Sn2Si5Ge (P3m1, trigonal) was studied in GFN1-xTB (tight binding), where its cell volume V equals 197.9 Å³ and its number of atoms in the cell equals 8.
AgSc2C (R-3m, rhombohedral) was studied in HSE06, where its cell volume V (hexagonal axes) equals 208.9 Å³ and its number of atoms in the cell equals 12.